Computed values

According to r2SCAN+rVV10, triclinic BiP₂O₆F (space group No. 2) has a crystal density of 4.38 g/cm^3, a decomposition energy (negative if stable) of 11 meV/atom and a cohesive energy per atom of 5.02 eV per atom.

At the r2SCAN+U level, monoclinic Mg₂VO₃ (space group No. 12) shows a formation energy from the elements of -2.74 eV per atom.

According to r2SCAN meta-GGA, rhombohedral Ni₆ZnAl₈ (space group No. 148) has a bulk elastic modulus of 144 GPa.

At the r2SCAN meta-GGA level, CrPd9Au2 (space group P4/mmm) shows a d ln M/d ln V of 0.67 and a K of 174 GPa.

At the PET-MAD level, tetragonal Pd₂InAl (space group No. 123) (temperature: 1200) shows a maximum minus minimum axial CTE (300–1200 K, uMLIP MD) of 16.1 ppm/°C.

At the r2SCAN meta-GGA level, rhombohedral Bi₂MgZrO₆ (space group No. 146) shows an electron eff. mass (ab plane) of 0.73 m_0 and an effective electron mass in the c direction of 0.58 m_0.

At the r2SCAN meta-GGA level, tetragonal VFeCo₂ (space group No. 123) shows a nearest-neighbour Fe–Co distance of 2.51 Å and a nearest-neighbour V–Co distance of 2.51 Å.

According to r2SCAN meta-GGA, tetragonal LaSc₂Pd₃ (space group No. 123) has an optical dielectric constant (real part, 633 nm) of -6.2 and an imaginary dielectric function ε2(633 nm) of 11.

At the r2SCAN+rVV10 level, the lead(001)/C54-structured titanium disilicide (111) interface shows an interfacial work of separation of 0.92 J m⁻², an adhesion work (no more than twice the surface energy of the metal) of 0.92 J m⁻², a Young–Dupré contact angle of 14 degrees and a vertical distance across the interface of 2.18 Å.

At the r2SCAN+U level, orthorhombic Sr₃MgMn₂O₇ (space group No. 25) shows a Sr 4d projected DOS at the Fermi level (states/eV per Sr atom) of 0.005, a Mn 3d projected DOS at the Fermi level (states/eV per Mn atom) of 0.16 and an O 2p projected DOS at the Fermi level (states/eV per O atom) of 0.042.

At the r2SCAN+rVV10 level, Mg(BF4)F (space group C2/c) shows a bulk elastic modulus of 40 GPa.

According to r2SCAN meta-GGA, Sr10Ge6F (space group I-42m) has an average volume per atom of 30.5 Å^3/atom.

According to HSE06 hybrid DFT, elpasolite Cs₂NaGdBr₆ has a calculated bandgap energy of 5.26 eV.

At the r2SCANh level, MnIrO4 (space group I41md) (remark: the magnetic order is undecided) shows a highest magnetic moment on any atom of 2.53 Bohr magnetons and a magnetization of 0.00 T.

At the HSE06 with spin–orbit coupling level, electrons in the conduction band of orthorhombic BaSr₃O₄ (space group No. 65) shows a maximum S²σ/τ at room temperature of 9.0 ×10¹⁰ W/(m K² s), a maximum S²σ/τ at 600 K of 28 ×10¹⁰ W/(m K² s) and a maximum S²σ/τ at 900 K of 53 ×10¹⁰ W/(m K² s).

According to HSE06 with spin–orbit coupling, orthorhombic LaTiAsO₂ (space group No. 63) has an intrinsic a-axis conductivity per unit relaxation time (σa/τ) at room temperature of 1.2 ×10¹⁸ per Ω m s, an intrinsic a-axis conductivity per unit relaxation time (σa/τ) at T = 600 K of 4.6 ×10¹⁸ per Ω m s, an intrinsic a-axis conductivity per unit relaxation time (σa/τ) at T = 900 K of 9.6 ×10¹⁸ per Ω m s, a conductivity-to-relaxation-time ratio (undoped, b direction, 300 K) of 0.043 ×10¹⁸ per Ω m s, a conductivity-to-relaxation-time ratio (undoped, b direction, 600 K) of 0.13 ×10¹⁸ per Ω m s and a conductivity-to-relaxation-time ratio (undoped, b direction, 900 K) of 0.22 ×10¹⁸ per Ω m s.

At the r2SCAN+U level, trigonal Ca₂NiMnO₆ (space group No. 149) shows a K/G of 2.03, a longitudinal sound velocity of 7.12 km/s, a S-wave velocity VS of 3.89 km/s, an average elastic wave velocity vm of 4.33 km/s, a TD of 557 K and a lower limit of lattice thermal conductivity of 1.5 W m-1 K-1.

At the r2SCAN meta-GGA level, tetragonal LaYS₂F₂ (space group No. 99) shows a Vzz(F) of -2.25 ×10²¹ V/m² and an asymmetry parameter η of the F EFG tensor of 0.01.

According to r2SCAN+rVV10 and r2SCAN, triclinic SrAg₂SiSe₃S (space group No. 1) (remark: signs depend on the cell's orientation) has an e31 of 0.03 C/m2, an e32 of -0.08 C/m2, an e33 of 0.01 C/m2, an e34 of 0.01 C/m2, an e35 of 0.12 C/m2 and an e36 of 0.10 C/m2.

According to r2SCAN+U, orthorhombic CaMo₂O₄ (space group No. 59) has a magnetic moment per atom of 0.00 μB/atom.

According to DFT-LDA, trigonal Pd₃TeSSe₄ (space group No. 156) has an average DOS within approximately ±0.2 eV of the Fermi level of 0.443 states/eV per atom.

According to r2SCAN meta-GGA, Nb2Co2Ga (space group Immm) has an unscreened free-carrier plasma energy ħω_p of 4.34 eV, an unscreened plasma energy (minimum over polarisation directions) of 3.81 eV, a ħω of the lowest plasmon of 16.77 eV, an opaque-surface solar absorptance α_sol of 39 %, a visible light transmittance of a 10 nm film of 18 % and a spectral extent of optical hyperbolicity of 0.00 eV.

At the r2SCAN meta-GGA level, monoclinic K₂Zn₂Si₈O₁₉ (space group No. 5) shows a G of 38.4 GPa, a Young's modulus E of 91.8 GPa, a transverse contraction ratio of 0.20, a crystal density of 2.94 g/cm^3, a K of 45.1 GPa and a universal anisotropy index A^U of 0.69.

According to phonons alone in r2SCAN, at 300 K, tetragonal YZr₄N₄ (space group No. 87) has a conduction-electron mean free path at room temperature calculated with r2SCAN plus any correction for spin-orbit interaction of 5.8 nm and a phonon-limited electrical resistivity at room temperature (r2SCAN, including any spin-orbit correction) of 32.38 uOhm cm.

According to r2SCAN+rVV10, Ge₁₄Se₃₆Te₅₀ glass (remark: a learned potential made the glass; the alloy has partly unmixed; this method failed its lab check; its conductivities tend to be low) has a thermal conductivity (Allen-Feldman, 600 K) of 0.130 W m-1 K-1.

At the HSE06 hybrid DFT level, Cd on Ga's site next to interstitial H in wurtzite GaN (space group P63mc) shows a net spin magnetic moment ms at defect charge 0 of 0 Bohr magnetons.

At the revTPSS level, neutral antisite arsenic on the nickel sublattice in rhombohedral Mg₂Ni₃As (space group No. 166) (periodic cell with 24 atoms) shows an average DOS within approximately ±0.4 eV of the Fermi level of 0.461 states/eV per atom.

According to r2SCAN meta-GGA, rhombohedral ZnIn₂SnO₆ (space group No. 146) (ε_[0001] = +2.4%, uniaxial) has an average volume per atom of 12.2 Å^3/atom.

At the r2SCAN meta-GGA level, hexagonal Ti₃PdPtIn₃ (space group No. 174) shows a magnitude of the Pd quadrupole coupling constant of 13.4 MHz, a position of the highest-frequency peak in the palladium NQR spectrum of 4.00 MHz, a Vzz(In) of -10.0 ×10²¹ V/m², an asymmetry parameter η of the In EFG tensor of 0.03, a magnitude of the In quadrupole coupling constant of 187 MHz and a position of the highest-frequency peak in the indium NQR spectrum of 31.2 MHz.

According to r2SCAN+U+rVV10, monoclinic NaTiBr₄ (space group No. 10) has a magnetic moment per atom of 0.17 μB/atom.

According to r2SCAN+U, monoclinic CaCr₂F₁₀ (space group No. 5) has an average volume per atom of 14.8 Å^3/atom.

According to DD-PBE0, hexagonal SrPdO₃ (space group No. 182) has a calculated lowest direct band-gap energy E_dir of 3.921 eV.